Computed values

Compound & Symmetry & Theory & Result \\
\hline
Ba3HfZr2O9 & Cmmm & PBEsol & unit cell volume (Z = 2) 437.8 Å³; volume per atom 14.59 Å³ \\
AuBC$_4$N$_4$ & P$\bar{4}$3m & PET-OMAD-S (machine-learned potential) & unit cell volume (Z = 1) 182.0 Å³; volume per atom 18.20 Å³ \\
BiSbSeS$_2$ & Pnma & vdW-DF-cx & unit cell volume (20 atoms) 505.0 Å³ \\
Ba2CaAl2As4 & C2/m & LDA & unit cell volume (Z = 2) 457.3 Å³; volume per atom 25.41 Å³ \\
Ni-Cu compound Ni$_3$Cu$_7$ & C2/m & PET-OMat-S (machine-learned potential) & unit cell volume 228.4 Å³; number of formula units Z 2; volume per atom 11.42 Å³ \\
indium gallium nitride In$_4$GaN$_5$ & I4/m & PBEsol & unit cell volume (20 atoms) 239.6 Å³ \\
iron vanadium oxide FeV$_2$O$_6$ & C2/m & r²SCAN+U & unit cell volume 203.9 Å³; number of formula units Z 2; volume per atom 11.33 Å³ \\
zinc beryllium manganese sulfide ZnBe$_2$Mn$_2$S$_5$ & P3m1 & r²SCAN+rVV10 & unit cell volume (Z = 1) 178.3 Å³ \\
Ca$_{12}$SiC$_{23}$ & Pm & r²SCANh & unit cell volume 598.7 Å³; number of formula units Z 1; volume per atom 16.63 Å³ \\
Zr-Pb compound Zr$_2$Pb & I4/mmm & r²SCAN+rVV10 & unit cell volume (Z = 2) 137.6 Å³ \\
IrPdNi4Ge4Si2 & I4mm & HSE06 & unit cell volume 328.9 Å³; number of atoms in the cell 24 \\
rhombohedral Bi & R-3m & r²SCAN+D3(BJ) & unit cell volume (hexagonal axes, 6 atoms) 212.5 Å³ \\
cubic SnTe & - & PET-OMat-S (machine-learned potential) & unit cell volume 262.7 Å³; number of formula units Z 4 \\
copper zirconium selenide CuZrSe$_2$ & P$\bar{3}$m1 & optB88-vdW & unit cell volume (Z = 1) 78.11 Å³ \\
rubidium lithium magnesium oxide RbLiMg$_3$O$_4$ & Cm & LDA & unit cell volume 218.4 Å³; number of formula units Z 2 \\
erbium bismuth tungsten oxide ErBiW$_2$O$_9$ & Pnma & PBE+D3 & unit cell volume (52 atoms) 713.4 Å³; volume per atom 13.72 Å³ \\